Simulation summary

Im-3m Fe(100) on Amm2 KNbO3(100), fit 2 was studied in r2SCAN+rVV10 (remark: this method failed a lab check: work of separation), where its work of separation equals 0.682 J/m².
Within PBE0, rock-salt SmTe (Fm-3m) (4f electrons in the valence) is found to have a calculated least direct gap of 1.49 eV. When it is measured, the band gap is 0.65 eV.
Within PBEsol, Si2SeS2 (Cc, monoclinic) (remark: doubtful) is found to have a lattice constant a of 8.060 Å, a lattice constant c of 6.016 Å and a β of the conventional cell of 127.7 °.
MgAuScSiS4 (P1, triclinic) was studied in r2SCAN+rVV10, where its formation energy equals -1.27 eV per atom.